When Gd3Cu3Sb4 (I-43d) (at T = 300 K) is calculated with r²SCAN, the lattice thermal conductivity is 2.4 W/(m K), the isotopically pure lattice thermal conductivity is 2.4 W/(m K), the lattice thermal conductivity in 100 nm grains is 1.6 W/(m K), the lattice thermal diffusivity is 1.3 mm²/s, the isochoric heat capacity is 1.80 MJ/(m³ K) and the heat capacity weighted anharmonic linewidth percent of frequency is 1.2.